DFT results

1. K3NaAg4(NO3)4F4 [Pm, No. 6]: r²SCAN theoretical band gap 1.91 eV
2. W3P [I-42m, No. 121]: r²SCAN theoretical band gap 0.00 eV; vs observed: W3P (I-4): band gap 0 eV (a metal, no gap)
3. VCo2Rh [P4/mmm]: r²SCAN theoretical band gap 0.00 eV
4. (H3O)Fe(AsF6)2F [Pnma, No. 62]: HSE theoretical band gap 3.29 eV
5. Li2HfWN4 [Pc, No. 7]: DD-r2SCANH with spin-orbit coupling theoretical band gap 3.13 eV
6. Sc4BC [P-4m2, No. 115], (2,2) superlattice: r²SCAN theoretical band gap 0.00 eV
7. Ba2TeO5 [C2/c]: HSE theoretical band gap 4.34 eV
8. SnO [P212121]: HSE theoretical band gap 1.25 eV; vs observed: SnO (P4/nmm): band gap 0.7 eV (indirect, optical absorption)
9. InGeO3 [P-31m]: evGW0 theoretical band gap 3.72 eV
10. Cs2LiGe3As [P213, No. 198]: HSE theoretical band gap 2.27 eV
11. Bi2Sn3Se6 [R-3m, No. 166]: HSE theoretical band gap 0.43 eV
12. Sm4Ge3S12 [R3c]: r²SCAN (remark: 4f levels left out) theoretical band gap 2.37 eV
13. AgBC4P4 [P-43m]: HSE theoretical band gap 3.99 eV
14. K2GeOS2 [C2/m, No. 12]: HSE theoretical band gap 4.13 eV
15. TlAgSn2Cl6 [P1]: HSE theoretical band gap 3.44 eV
16. A15 V3Pt [Pm-3n], -1.5% uniaxial strain along [110]: r²SCAN theoretical band gap 0.00 eV; vs observed: unstrained V3Pt (A15, Pm-3n): band gap 0 eV (a metal, no gap)
17. RbScO2 [I-42d, No. 122]: GW (G0W0@HSE06) theoretical band gap 5.71 eV
18. Sc2Nb2SnGe [Imma, No. 74]: HISS+SOC theoretical band gap 0.00 eV
19. RbAgPuTeSe2 [P21/m]: HSE theoretical band gap 0.00 eV
20. Be12GeSi8B3C9N3 [P31m, No. 157]: HSE06 with spin-orbit coupling theoretical band gap 1.20 eV
21. Nb2NiS4 [C2/m, No. 12]: r²SCAN theoretical band gap 0.00 eV
22. C9H14F6N3P [P-1, No. 2]: HSE theoretical band gap 5.76 eV
23. Sc2SbAsO6 [R3m, No. 160]: DFT-LDA theoretical band gap 3.75 eV
24. Zr2SnSe3Te3 [P3m1, No. 156], in the Zr2TiSe3Te3 lattice: HSE theoretical band gap 0.00 eV